DFT results

orthorhombic LaGaO3 (Pnma), F on O's site, site 8d at 0.23 0.54 0.73, in the growth that favours it most
functional: r²SCAN with HSE06 band edges
remark: further charges may be stable
E_form at the VBM (q = +1): -2.58 eV
E_form at the VBM (q = -1): 8.17 eV